orthorhombic SnZn2GeN4 (space group Pmn2_1, no. 31), holes in the valence band
functional: r2SCAN + spin-orbit coupling
remark: The undoped crystal's own electrons and holes change the coefficient by 10 μV/K or more up to 10¹⁸ per cm³ at 900 K, and the second set's often at heavier doping and lower temperature too. Those values hang on the gap, and on giving electrons and holes the same relaxation time. r2SCAN usually makes a gap too narrow. HSE06 gives these bands a gap of 1.94 eV
(PF/τ)_max (300 K): 6.4 ×10¹⁰ W/(m K² s)
(PF/τ)_max (600 K): 27 ×10¹⁰ W/(m K² s)
(PF/τ)_max (900 K): 51 ×10¹⁰ W/(m K² s)

NbRuP (space group Pnma), electrons
functional: HSE06 + spin-orbit coupling
(PF/τ)_max (300 K): 0.21 ×10¹⁰ W/(m K² s)
(PF/τ)_max (600 K): 0.50 ×10¹⁰ W/(m K² s)
(PF/τ)_max (900 K): 0.86 ×10¹⁰ W/(m K² s)

tetragonal CdAg2SiSe4 (space group I-42m, no. 121), n-type carriers
functional: r2SCAN + spin-orbit coupling
remark: The undoped crystal's own electrons and holes change the coefficient by 10 μV/K or more up to 10¹⁸ per cm³ at 900 K, and the second set's often at heavier doping and lower temperature too. Those values hang on the gap, and on giving electrons and holes the same relaxation time. r2SCAN usually makes a gap too narrow. HSE06 gives these bands a gap of 1.40 eV
(PF/τ)_max (300 K): 1.4 ×10¹⁰ W/(m K² s)
(PF/τ)_max (600 K): 3.8 ×10¹⁰ W/(m K² s)
(PF/τ)_max (900 K): 6.9 ×10¹⁰ W/(m K² s)

alpha-iodic acid, holes in the valence band
functional: HSE06 + spin-orbit coupling
(PF/τ)_max (300 K): 9.1 ×10¹⁰ W/(m K² s)
(PF/τ)_max (600 K): 18 ×10¹⁰ W/(m K² s)
(PF/τ)_max (900 K): 23 ×10¹⁰ W/(m K² s)

tetragonal InCd2CuS4 (space group I-42m, no. 121), n-type carriers
functional: HSE06 + spin-orbit coupling
(PF/τ)_max (300 K): 1.6 ×10¹⁰ W/(m K² s)
(PF/τ)_max (600 K): 4.3 ×10¹⁰ W/(m K² s)
(PF/τ)_max (900 K): 7.7 ×10¹⁰ W/(m K² s)

tetragonal SnHgAg2S4 (space group I-42m, no. 121), holes in the valence band
functional: r2SCAN + spin-orbit coupling
remark: The undoped crystal's own electrons and holes change the coefficient by 10 μV/K or more up to 10¹⁹ per cm³ at 600 K and up to 10²⁰ at 900 K, and the second set's often at heavier doping and lower temperature too. Those values, of which some even have their sign reversed, hang on the gap, and on giving electrons and holes the same relaxation time. r2SCAN usually makes a gap too narrow. HSE06 gives these bands a gap of 0.96 eV
(PF/τ)_max (300 K): 14 ×10¹⁰ W/(m K² s)
(PF/τ)_max (600 K): 43 ×10¹⁰ W/(m K² s)
(PF/τ)_max (900 K): 65 ×10¹⁰ W/(m K² s)

orthorhombic V2Te2O9 (space group Fdd2, no. 43), n-type carriers
functional: HSE06 + spin-orbit coupling
remark: The electrons are so heavy that they may hop rather than move in bands, which the calculation assumes
(PF/τ)_max (300 K): 6.2 ×10¹⁰ W/(m K² s)
(PF/τ)_max (600 K): 8.1 ×10¹⁰ W/(m K² s)
(PF/τ)_max (900 K): 8.3 ×10¹⁰ W/(m K² s)

monoclinic CaSr2Ba3Te6 (space group C2/m, no. 12), n-type carriers
functional: r2SCAN + spin-orbit coupling
(PF/τ)_max (300 K): 10 ×10¹⁰ W/(m K² s)
(PF/τ)_max (600 K): 28 ×10¹⁰ W/(m K² s)
(PF/τ)_max (900 K): 47 ×10¹⁰ W/(m K² s)